Calculations on Co (0001) on an YAlO₃ (001) (orthorhombic perovskite structure) substrate with r2SCAN+rVV10 (remark: this method failed a lab check: a work of adhesion's change between two substrates) yield a work of separation of 1.56 J/m², a work of adhesion (at most twice the metal's surface energy) of 1.56 J/m² and a contact angle of 113 degrees. Calculations on CoNiCu in No. 156 (under 12 GPa) with rMS-RPBEl yield a volume of 10.4 Å³ per atom.